DFT (r2SCAN) gives tetragonal PtLaSiN (P4/nmm) a bulk modulus of 154 GPa.
DFT (r2SCAN) predicts that monoclinic Ga₂Ca₃ (C2/c) has a bulk modulus of 36 GPa.